Calculated properties

compound & symmetry & functional & result \\
\hline
Se$_{4}$SnZr & Imm2 & optPBE-vdW & conventional cell volume (12 atoms) 332.4 Å³ \\
Ag2HgSnSe4 & Pmn21 & r²SCAN+rVV10 & conventional cell volume (Z = 2) 441.9 Å³ \\
C32H30Ag2N4O8 & P-1 & r²SCAN+rVV10 & conventional cell volume 687.8 Å³; number of atoms in the cell 76; volume per atom 9.050 Å³ \\
Co2PdPtNi8 & C2/m & SevenNet-0 (machine-learned potential) & conventional cell volume (24 atoms) 280.3 Å³ \\
Sr2BiTaO6 & P4/mmm & DFT-PBE & conventional cell volume 156.4 Å³; number of atoms in the cell 10 \\
KCdGeAs2 & P-1 & DFT-r2SCAN & conventional cell volume (20 atoms) 534.8 Å³; volume per atom 26.74 Å³ \\
Au$_{2}$BaZn$_{2}$ & I4/mmm & DFT-r2SCAN & conventional cell volume (10 atoms) 228.6 Å³ \\
Li$_{2}$SnSe$_{3}$·7H$_{2}$O & P$\bar{1}$ & r²SCAN+rVV10 & conventional cell volume (Z = 2) 640.4 Å³; volume per atom 11.86 Å³ \\
Br$_{9}$Rb$_{3}$Rh$_{2}$ & P6$_{3}$/mmc & r²SCAN+rVV10 & conventional cell volume 840.8 Å³; number of formula units Z 2; volume per atom 30.03 Å³ \\
Mo$_{2}$Si$_{2}$TiZr & Pmn2$_{1}$ & DFT-HSE06 & conventional cell volume 189.7 Å³; number of formula units Z 2 \\
PtAu3 & C2/m & SevenNet-l3i5 (machine-learned potential) & conventional cell volume (8 atoms) 139.0 Å³ \\
CsCl-type RuSc & - & PBEsol+SOC & conventional cell volume 31.83 Å³; number of formula units Z 1; volume per atom 15.91 Å³ \\
C$_{2}$N$_{3}$Ta$_{4}$Ti & P3m1 & DFT (LDA) & conventional cell volume (10 atoms) 105.6 Å³ \\
CsCl-type iron monosilicide & - & rVV10 & conventional cell volume 21.27 Å³; number of atoms in the cell 2 \\
ZrTiSi4 & F222 & DFT-PBEsol & conventional cell volume 362.4 Å³; number of atoms in the cell 24 \\
NaAlH4 & P-1 & DFT-PBE & conventional cell volume 204.8 Å³; number of atoms in the cell 12 \\
O$_{4}$PdRu$_{2}$ & Ima2 & DFT-r2SCAN & conventional cell volume 317.2 Å³; number of atoms in the cell 28 \\
ditantalum pentoxide & Pmm2 & DFT-PBEsol & conventional cell volume 173.5 Å³; number of atoms in the cell 14 \\
Cu$_{7}$LuO$_{12}$ & Im$\bar{3}$ & DFT-PBEsol & conventional cell volume (Z = 2) 375.2 Å³; volume per atom 9.379 Å³ \\
ReSeTe & F$\bar{4}$3m & r²SCAN+rVV10 & conventional cell volume (48 atoms) 1071 Å³ \\
ZnAlSbTe & P3m1 & r²SCAN+rVV10 & conventional cell volume (Z = 1) 114.7 Å³; volume per atom 28.68 Å³ \\
AlAs$_{3}$V$_{2}$ & P3m1 & r²SCAN+rVV10 & conventional cell volume 224.3 Å³; number of formula units Z 2; volume per atom 18.69 Å³ \\
perovskite potassium trifluoronickelate & Pm$\bar{3}$m & DFT-r2SCAN & conventional cell volume (Z = 1) 64.40 Å³ \\
CdH$_{5}$K$_{3}$ & I4/mcm & DFT-r2SCAN & conventional cell volume (Z = 4) 673.6 Å³ \\
CoCsKO$_{3}$ & P2$_{1}$/m & r²SCAN+U & conventional cell volume (Z = 2) 240.4 Å³; volume per atom 20.03 Å³ \\
Hf$_{5}$Ta$_{2}$ & C2/m & DFT-PBEsol & conventional cell volume (Z = 2) 284.3 Å³ \\
C$_{12}$H$_{14}$CoN$_{4}$O$_{5}$Se$_{2}$ & P$\bar{1}$ & r²SCAN+rVV10 & conventional cell volume 808.6 Å³; number of atoms in the cell 76 \\
SnCO4 & P321 & MACE-MPA-0 (machine-learned potential) & conventional cell volume 174.2 Å³; number of atoms in the cell 12 \\
As$_{2}$GaIn$_{2}$Sb & Imm2 & DFT-PBE & conventional cell volume 356.3 Å³; number of formula units Z 2 \\
BaO$_{2}$Pb & Pma2 & rev-vdW-DF2 & conventional cell volume (Z = 2) 159.9 Å³; volume per atom 19.98 Å³ \\
ScAlO3 & C2/m & SevenNet-l3i5 (machine-learned potential) & conventional cell volume (20 atoms) 231.2 Å³; volume per atom 11.56 Å³ \\
Sr2Au3GaAl4 & P-4m2 & DFT-r2SCAN & conventional cell volume 211.4 Å³; number of formula units Z 1 \\